Calculated properties

When monoclinic Mn8Si (P2_1/m, no. 11) is calculated with r²SCAN, the computed band-gap energy is 0.00 eV.
When a (11-20)-oriented rhombohedral OTi12Zr6 surface (R-3m, no. 166) (9.0-Å-thick slab) is calculated with HISS, the electron work function is 3.19 eV.
When tetragonal Cl2I2K2Mg (I4/mmm, no. 139) (P = 2 GPa) is calculated with r²SCAN, the median optical transition energy E_med is 8.779 eV.
We ran r²SCAN on cubic PtRh2S4 (Fd-3m, no. 227) and found that its CIE L* is 74, its CIE a* is 2, its b* (CIELAB color) is -1 and its CIELAB chroma is 2.
When tetragonal In4Rh5Zr (P4/mmm, no. 123) is calculated with r²SCAN, the optical reflectivity R at 450 nm is 42 %, the optical reflectivity R at 550 nm is 46 %, the optical reflectivity R at 633 nm is 48 % and the optical reflectivity R at 650 nm is 49 %.
When tetragonal Bi3In4Pb (I4/mcm, no. 140) is calculated with r2SCAN+rVV10, the shear elastic modulus is 12 GPa and the E-modulus is 32 GPa.
When Hf4RhZn (P4/mmm) (+3% biaxial strain in the (001) plane) is calculated with MACE-MPA-0 (machine-learned potential), the min. optical phonon freq. at Γ (imag. as negative) is 57.94 cm^-1.
When monoclinic HfIn2S3 (P2_1/m, no. 11) is calculated with r2SCAN+rVV10, the second-order elastic constant C44 is 25.2 GPa, the second-order elastic constant C55 is 15.3 GPa, the second-order elastic constant C66 is 6.3 GPa, the second-order elastic constant C15 is 7.0 GPa, the second-order elastic constant C25 is -0.5 GPa and the second-order elastic constant C35 is 8.8 GPa.
When cubic Mg3NiO4 (Pm-3m, no. 221) (double counting: following, bands: r2scan, kelvin: 600) is calculated with r2SCAN+DMFT at 600 K with no U on the anions, the smaller of the magnetic-ion shares of the valence and conduction band edge states in DMFT, taken as 0 when no gap exists or a wide band sets it is 0.00 %.
When hexagonal Gd2PdSi3 (P6/mmm, no. 191) is calculated with r²SCAN, the magnetic polarization J is 0.72 T and the Fermi-level spin polarization is 1 %.
When rutile-type CrO2 is calculated with r2SCAN+U, the formation energy is -2.08 eV/atom. Experimentally, it has a formation enthalpy of -143 kcal/mol, or -2.067 eV/atom.
We ran r2SCAN+U on rhombohedral FeO3Ra (R3m, no. 160) and found that its magnetic moment is 0.00 Bohr magnetons per atom.
When monoclinic Li5O6Re (C2/m, no. 12) (T/K = 300) is calculated with r²SCAN, the heat-carrier mean free path (median) is 17 nm, the median group velocity of heat-carrying phonons is 3.4 km/s and the median relaxation time of heat-carrying phonons is 4.7 ps.
We ran r²SCAN on the (010) surface of NaTa3N5 (Cmcm) and found that its surface energy per unit area is 1.04 J m-2.
We ran r²SCAN on hexagonal La2Mn12P7 (P-6, no. 174) and found that its magnetic moment is 0.00 Bohr magnetons per atom.
When a LiF(100)/KAgO(110) junction is calculated with r2SCAN+rVV10 with HSE06 band edges, the barrier height for holes going from LiF to KAgO is -4.42 eV and the barrier height for electrons going from KAgO to LiF is 4.47 eV.